Formula, Symmetry, System, Method, Result, observed
W2RuB2, Pnnm, -, DFT (r2SCAN), ΔE_hull 0.0 meV/atom; energy of cohesion 7.24 eV per atom; DOS at the Fermi level 0.58 per eV per atom; band value of the electronic specific heat coefficient 6.85 mJ/(mol K²); D_calc 14.71 g cm⁻³; formation energy per atom including spin-orbit coupling -0.305 eV per atom, -
Na₄PbCe₃S₈, No. 166, -, DFT (r2SCAN), ΔE_hull 2 meV/atom; energy of cohesion 4.48 eV per atom; DOS at the Fermi level 0.93 per eV per atom; band value of the electronic specific heat coefficient 35.2 mJ/(mol K²); D_calc 4.12 g cm⁻³; formation energy per atom including spin-orbit coupling -1.796 eV per atom, -
copper (Cu), -, -, DFT (r2SCAN), ΔE_hull 0.0 meV/atom; energy of cohesion 3.89 eV per atom; DOS at the Fermi level 0.28 per eV per atom; band value of the electronic specific heat coefficient 0.67 mJ/(mol K²); D_calc 9.22 g cm⁻³, "cohesive energy = 338 kJ/mol (fcc), Sommerfeld coefficient = 0.7 mJ/(mol K²) (approximate), density = 8.93 g/cm³ (fcc)"
RhSn₂, No. 64, +2% [100] uniaxial strain, PBEsol+DMFT, coefficient of the T-linear term in the electronic heat capacity 2.427 mJ/(mol K²), -